DFT results

r2SCAN run on Ba2FeReO6 (P-6m2) finished: volume of the unit cell = 274.6 Å³, number of formula units Z = 2
MACE-MPA-0 (machine-learned potential) run on Ni2YbSi2 (I4/mmm, no. 139) finished: unit cell volume = 152.0 Å³, number of atoms in the cell = 10, volume per atom = 15.20 Å³